## CuIn3S4 (space group R3m)
r²SCAN results
cell volume (hexagonal axes): 520.1 Å³
number of formula units Z: 3
volume per atom: 21.67 Å³

## GaO4Ta (space group C2)
MACE-MPA-0 (machine-learned potential) results
unit cell volume (Z = 6): 600.6 Å³